Calculated properties

| Formula | Space group | Case | Functional | Remark | Result |
|---|---|---|---|---|---|
| GaAl2BAs4 | P3m1, No. 156 | - | r²SCAN-L | doubtful: the gap is so narrow that the bands may be inverted | direction-averaged hole mass m_h (harmonic mean) 0.169 m0 |
| ScZrAgIn | F-43m, No. 216 | - | r²SCAN | - | distance between the nearest scandium and silver atoms 3.02 angstrom; distance between the nearest scandium and indium atoms 3.02 angstrom; distance between the nearest zirconium and silver atoms 3.02 angstrom |
| Ga3AlP3Sb | Amm2, No. 38 | - | r²SCAN+D3(BJ) | - | electron effective mass m* 0.13 m0 |
| Cs3LiMg2Cl8 | P-3m1, No. 164 | - | r²SCAN+rVV10 | - | formation energy -2.26 eV per atom |
| NaLiUS3 | P21/m, No. 11 | - | r²SCAN | - | calculated band-gap energy 0.54 eV |
| C12H17KO | P21 | - | r²SCAN+rVV10 | - | electron effective mass m* 3.50 m0 |
| Ba3As4O | P21/c, No. 14 | - | r²SCAN+rVV10 | - | energy separation ΔE to the next valence band 0.00 eV |
| Ru2I3Br3 | Pm, No. 6 | - | r²SCAN+rVV10 | - | calculated E_g^SOC 0.00 eV |
| Co2NiGa | P4/mmm | - | DFT-LDA | - | lowest zone-center optical phonon frequency (negative if imaginary) 170.6 cm-1 |
| C5H8ClN5O6 | P-1 | - | r²SCAN+rVV10 | - | m* of holes at 11° from the c-axis 3.5 m0; valence-band hole effective mass at an angle of 11° to the reciprocal axis a* 4.9 m0 |
| K5AuBr4 | C2/m, No. 12 | - | r²SCAN+rVV10 | - | calculated direct band gap 3.75 eV; calculated E_g^SOC 3.63 eV |
| GeV2O7 | P21/c, No. 14 | - | r²SCAN+rVV10 | - | mass density 3.25 g/cm³; energy relative to competing phases 42 meV/atom; cohesive energy 5.67 eV per atom |
| film of barium magnesium tungstate (110) on AlGaAs2(112) [zincblende (110)] | - | - | r²SCAN+rVV10 with HSE06 band edges | - | VBO (film − the substrate) -3.21 eV; CBO (film − the substrate) -0.671 eV |
| TaNbSi(1 1 0) | Fmmm, No. 69 | 8.8 Å film | PET-MAD-S 1.6 (machine-learned potential) | - | surface energy γ 2.71 J/m2 |
| SnZnSe2 | R3m, No. 160 | at 2 GPa | rVV10 | - | lowest zone-center optical phonon frequency (negative if imaginary) 34.96 cm-1 |
| Ca2Al4Se3S5 | P1, No. 1 | - | PET-OMAD-S (machine-learned potential) | - | formation energy referenced to the Cccm phases of CaAl2Se4 and CaAl2S4 8.459 meV/atom |